Formula & Symmetry & Method & Result \\
\hline
Sr$_3$Nb$_2$MoO$_9$ & P-3m1 & r2SCAN+U & E above hull 52 meV/atom; DOS at E$_F$ 0.14 per eV per atom; band-structure Sommerfeld coefficient γ$_{band}$ 5.1 mJ/(mol K²); crystallographic density D$_x$ 5.76 g cm⁻³ \\
ScFeGe & Pnma & DFT-r2SCAN & E above hull 12 meV/atom; cohesive energy E$_c$ 4.77 eV/atom; DOS at E$_F$ 0.63 per eV per atom; band-structure Sommerfeld coefficient γ$_{band}$ 4.44 mJ/(mol K²); crystallographic density D$_x$ 5.89 g cm⁻³ \\
MgGa$_2$ & P6/mmm & DFT-r2SCAN & E above hull 62 meV/atom; cohesive energy E$_c$ 2.55 eV/atom; DOS at E$_F$ 0.31 per eV per atom; band-structure Sommerfeld coefficient γ$_{band}$ 2.16 mJ/(mol K²); crystallographic density D$_x$ 5.02 g cm⁻³ \\
Na$_4$MnPu$_3$Se$_8$ & R-3m & r2SCAN+rVV10 & E above hull 5 meV/atom; cohesive energy E$_c$ 4.12 eV/atom; DOS at E$_F$ 0.55 per eV per atom; band-structure Sommerfeld coefficient γ$_{band}$ 20.6 mJ/(mol K²); crystallographic density D$_x$ 6.24 g cm⁻³; formation energy per atom including spin-orbit coupling -1.562 eV/atom \\